First-principles data

Task: estimate the DFT-HSE06 result for TiTaNb in I4mm.
Answer: lowest optical phonon at the zone centre (negative if imaginary) 151.5 cm⁻¹